First-principles data

Task: estimate the r2SCAN with HSE06 band edges result for N substituting for O (N_O) in O24 P6 Ti3 W1 (R3) (9b site (0.18, 0.72, 0.83)).
Answer: ε(+1/0) − E_v 1.72 eV, E_c − ε(+1/0) 2.21 eV, ε(0/−1) − E_v 2.28 eV and E_c − ε(0/−1) 1.65 eV

Task: estimate the r2SCAN meta-GGA result for a complex of a N interstitial and O substituting for N (N_i–O_N) in α-gallium nitride (remark: O_N–N_i(-2) has rearranged away from the named sites).
Answer: ε(0/−2) − E_v 2.15 eV

Task: estimate the r2SCAN meta-GGA result for Al on Zr's site next to C on O's site in monoclinic ZrO2 (P21/c).
Answer: ε(+3/+2) − E_v 2.28 eV, ε(+2/+1) − E_v 2.55 eV and ε(+1/−3) − E_v 2.83 eV

Q: What does r2SCAN with HSE06 band edges give for C on P's site in MgHgSi2P4 (I-4) (remark: further charges may be stable)?
A: The ε(+1/−1) − E_v is 0.48 eV and the E_c − ε(+1/−1) is 1.72 eV.

Task: estimate the DD-RSH-CAM result for Ti substituting for C (Ti_C) in C1 N4 Si2 (Aea2).
Answer: ε(−2/−3) − E_v 6.02 eV, E_c − ε(−2/−3) 1.44 eV, ε(−3/−4) − E_v 6.77 eV and E_c − ε(−3/−4) 0.69 eV

Q: What does HSE06 hybrid DFT give for a Cu-on-Hf antisite (Cu_Hf) in Cu2 Hf1 Se3 (C2/m)?
A: The ε(−1/−2) − E_v is 0.50 eV, the E_c − ε(−1/−2) is 0.77 eV, the ε(−2/−3) − E_v is 1.25 eV and the E_c − ε(−2/−3) is 0.02 eV.

Task: estimate the HSE06 hybrid DFT result for Ag vacancy in AgPS (Pnma).
Answer: ε(0/−1) − E_v 0.05 eV and E_c − ε(0/−1) 0.84 eV

Q: What does HSE06 hybrid DFT give for Fe on Al's site in CdAl4Sb4S (R3m) (site 3a at 0 0 0.39)?
A: The ε(0/−1) − E_v is 0.29 eV and the E_c − ε(0/−1) is 1.05 eV.

Task: estimate the r2SCAN with HSE06 band edges result for interstitial O in Sr2Sc2(B2O5)(BO3)2 (P-1) (remark: further charges may be stable).
Answer: ε(0/−1) − E_v 2.17 eV, E_c − ε(0/−1) 4.29 eV, ε(−1/−2) − E_v 2.32 eV and E_c − ε(−1/−2) 4.15 eV

Task: estimate the r2SCAN with HSE06 band edges result for an O interstitial (O_i) in CaAl4O7 (calcium dialuminate) (C2/c) (remark: further charges may be stable).
Answer: ε(0/−1) − E_v 2.50 eV, E_c − ε(0/−1) 3.32 eV, ε(−1/−2) − E_v 2.90 eV and E_c − ε(−1/−2) 2.92 eV

Task: estimate the r2SCAN+rVV10 with HSE06 band edges result for Sb substituting for Te (Sb_Te) in BaTe2 (barium ditelluride) (I4/mcm).
Answer: ε(0/−1) − E_v 0.21 eV and E_c − ε(0/−1) 0.91 eV

Q: What does r2SCAN+rVV10 with HSE06 band edges give for a H-site vacancy (V_H) in C28H22N2O18Sm2 (P-1) (site multiplicity 2, Wyckoff letter i, coordinates 0.43, 0.39, 0.93) (remark: 4f levels left out)?
A: The ε(0/−1) − E_v is 2.99 eV and the E_c − ε(0/−1) is 1.07 eV.

Q: What does r2SCAN with HSE06 band edges give for N substituting for O (N_O) in BaTeO3 (barium tellurite) (P2_1/m) (Wyckoff position 2e at (0.85, 0.25, 0.89)) (remark: further charges may be stable)?
A: The ε(+3/+1) − E_v is 1.11 eV, the E_c − ε(+3/+1) is 2.78 eV, the ε(0/−1) − E_v is 1.95 eV and the E_c − ε(0/−1) is 1.95 eV.

Q: What does r2SCAN with HSE06 band edges give for a Mo-site vacancy (V_Mo) in Ba1 Mo4 O16 P2 (I-42m)?
A: The ε(0/−1) − E_v is 1.45 eV, the E_c − ε(0/−1) is 1.76 eV, the ε(−1/−2) − E_v is 1.64 eV and the E_c − ε(−1/−2) is 1.57 eV.

Q: What does r2SCAN with HSE06 band edges give for an O interstitial (O_i) in brannerite-type zinc metavanadate?
A: The ε(+4/+3) − E_v is 0.14 eV, the E_c − ε(+4/+3) is 3.68 eV, the ε(+1/0) − E_v is 1.37 eV, the E_c − ε(+1/0) is 2.44 eV, the ε(0/−2) − E_v is 2.67 eV and the E_c − ε(0/−2) is 1.15 eV.

Task: estimate the HSE06 hybrid DFT result for H in an interstitial position (H_i) in hexagonal boron nitride.
Answer: ε(+1/−1) − E_v 3.05 eV and E_c − ε(+1/−1) 2.50 eV

Task: estimate the r2SCAN with HSE06 band edges result for As on Se's site in Na2PtSe2 (Cmc21) (site 4a at 0 0.22 0.5) (remark: further charges may be stable).
Answer: ε(0/−1) − E_v 1.06 eV and E_c − ε(0/−1) 0.77 eV

Q: What does r2SCAN with HSE06 band edges give for H in an interstitial position (H_i) in Bi1 Lu1 O3 (Pnma)?
A: The ε(+1/−1) − E_v is 2.54 eV and the E_c − ε(+1/−1) is 1.42 eV.

Task: estimate the r2SCAN with HSE06 band edges result for H in an interstitial position (H_i) in ZnSeO3 (zinc selenite) (Pnma).
Answer: ε(+1/0) − E_v 3.06 eV, E_c − ε(+1/0) 2.12 eV, ε(0/−1) − E_v 3.06 eV and E_c − ε(0/−1) 2.12 eV

Q: What does HSE06 hybrid DFT give for Y substituting for Ta (Y_Ta) in B-tantalum pentoxide (remark: further charges may be stable)?
A: The ε(0/−1) − E_v is 1.10 eV, the E_c − ε(0/−1) is 3.61 eV, the ε(−1/−2) − E_v is 1.19 eV and the E_c − ε(−1/−2) is 3.51 eV.

Q: What does r2SCAN with HSE06 band edges give for Si substituting for B (Si_B) in B4 Ho1 Mo1 (Pbam) (4h site at (0.21, 0.81, 0.5)) (remark: further charges may be stable; 4f levels left out)?
A: The ε(+1/0) − E_v is 0.50 eV and the E_c − ε(+1/0) is 0.01 eV.

Task: estimate the r2SCAN with HSE06 band edges result for an Ir-site vacancy (V_Ir) in Ir1 O6 Y3 (R-3) (at (0, 0, 0), Wyckoff 3a) (remark: further charges may be stable).
Answer: ε(−2/−3) − E_v 1.51 eV and E_c − ε(−2/−3) 2.34 eV

Q: What does PBE0 give for a complex of H in an interstitial position and Si substituting for Al (H_i–Si_Al) in theta-alumina?
A: The ε(+2/0) − E_v is 4.00 eV.

Q: What does r2SCAN with HSE06 band edges give for O substituting for F (O_F) in RhF3 (rhodium trifluoride) (R-3c)?
A: The ε(0/−1) − E_v is 2.59 eV and the E_c − ε(0/−1) is 0.56 eV.

Q: What does HSE06 hybrid DFT give for C substituting for O (C_O) in La3 N1 O1 S2 (C2/m)?
A: The ε(+4/+2) − E_v is 1.82 eV, the E_c − ε(+4/+2) is 1.10 eV, the ε(+2/+1) − E_v is 2.29 eV and the E_c − ε(+2/+1) is 0.64 eV.

Q: What does r2SCAN+rVV10 with HSE06 band edges give for a Te interstitial (Te_i) in sphalerite zinc telluride?
A: The ε(+1/0) − E_v is 0.35 eV and the E_c − ε(+1/0) is 1.97 eV.

Q: What does r2SCAN meta-GGA give for a complex of Hf substituting for Si and C substituting for Si (Hf_Si–C_Si) in beta-silicon nitride (P6_3/m)?
A: The ε(+1/0) − E_v is 0.19 eV, the ε(0/−1) − E_v is 2.83 eV, the ε(−1/−2) − E_v is 3.29 eV and the ε(−2/−3) − E_v is 4.01 eV.

Q: What does DD-RSH-CAM give for Cr substituting for Sb (Cr_Sb) in Na3 O3 Sb1 (I-43m)?
A: The ε(+1/0) − E_v is 1.04 eV, the E_c − ε(+1/0) is 4.43 eV and the ε(0/−1) − E_v is 4.47 eV.

Task: estimate the HSE06 hybrid DFT result for Ni substituting for Nb (Ni_Nb) in Cu1 Nb1 O3 (C2/m) (4h site at (0, 0.2, 0.5)).
Answer: ε(−2/−3) − E_v 0.31 eV and E_c − ε(−2/−3) 1.90 eV

Q: What does HSE06 hybrid DFT give for F on Te's site in RuTe2 (Pa-3)?
A: The ε(+1/0) − E_v is 0.74 eV and the E_c − ε(+1/0) is 0.00 eV.

Task: estimate the HSE06 hybrid DFT result for a Mg-site vacancy (V_Mg) in Hg1 Mg3 S4 (Pmn2_1) (4b site (0.25, 0.67, 0.0)) (remark: further charges may be stable).
Answer: ε(0/−2) − E_v 1.57 eV and E_c − ε(0/−2) 1.66 eV

Task: estimate the r2SCAN with HSE06 band edges result for a Sb interstitial (Sb_i) in Li3 Sb2 Sm1 (P-3m1) (remark: further charges may be stable; 4f levels left out).
Answer: ε(0/−1) − E_v 0.00 eV and E_c − ε(0/−1) 0.07 eV